AuNSr3 (Pm-3m, cubic) by r2SCAN+rVV10 => interband contribution to ε_2 at 0.5 eV 66, interband contribution to ε_2 at 0.75 eV 19, interband contribution to ε_2 at 1 eV 8.3, interband contribution to ε_2 at 1.25 eV 5.6, interband contribution to ε_2 at 1.5 eV 3.3, interband contribution to ε_2 at 2 eV 3.6
Hf3SbTa (C2/m, monoclinic) by r²SCAN => interband contribution to ε_2 at 0.5 eV 52, interband contribution to ε_2 at 0.75 eV 45, interband contribution to ε_2 at 1 eV 31, interband contribution to ε_2 at 1.25 eV 28, interband contribution to ε_2 at 1.5 eV 28, interband contribution to ε_2 at 2 eV 25
Ag3Ga3Mg2 (Pmmm, orthorhombic) by r²SCAN => interband contribution to ε_2 at 3 eV 9.3, interband contribution to ε_2 at 5 eV 2.5
Cs3H6Mn (Fm-3m, cubic) by r²SCAN => interband contribution to ε_2 at 3 eV 0.39, interband contribution to ε_2 at 5 eV 2.2
Ag2AlAu4Ba2 (I4/mmm, tetragonal) by r²SCAN => interband contribution to ε_2 at 3 eV 7.0, interband contribution to ε_2 at 5 eV 4.7
Ga3OZr5 (P63/mcm, hexagonal) by r²SCAN => interband contribution to ε_2 at 0.5 eV 51, interband contribution to ε_2 at 0.75 eV 38, interband contribution to ε_2 at 1 eV 29, interband contribution to ε_2 at 1.25 eV 24, interband contribution to ε_2 at 1.5 eV 21, interband contribution to ε_2 at 2 eV 19
B2CLaPt2 (I4/mmm, tetragonal) by r²SCAN => interband contribution to ε_2 at 3 eV 13, interband contribution to ε_2 at 5 eV 7.1
AlMg6Sr2 (C2/m, monoclinic) by r²SCAN => interband contribution to ε_2 at 3 eV 6.3, interband contribution to ε_2 at 5 eV 1.7
AuMn (P4/mmm, tetragonal) by r²SCAN => interband contribution to ε_2 at 0.5 eV 39, interband contribution to ε_2 at 0.75 eV 46, interband contribution to ε_2 at 1 eV 33, interband contribution to ε_2 at 1.25 eV 17, interband contribution to ε_2 at 1.5 eV 12, interband contribution to ε_2 at 2 eV 12
CaMg (Pm-3m, cubic) by r²SCAN => interband contribution to ε_2 at 0.5 eV 4.2, interband contribution to ε_2 at 0.75 eV 2.1, interband contribution to ε_2 at 1 eV 9.1, interband contribution to ε_2 at 1.25 eV 11, interband contribution to ε_2 at 1.5 eV 8.1, interband contribution to ε_2 at 2 eV 8.6
FeNiRuAl (F-43m) by r²SCAN => interband contribution to ε_2 at 3 eV 20, interband contribution to ε_2 at 5 eV 7.4
CaLaY2Ru (P4/mmm) by r²SCAN => interband contribution to ε_2 at 0.5 eV 64, interband contribution to ε_2 at 0.75 eV 40, interband contribution to ε_2 at 1 eV 29, interband contribution to ε_2 at 1.25 eV 24, interband contribution to ε_2 at 1.5 eV 21, interband contribution to ε_2 at 2 eV 14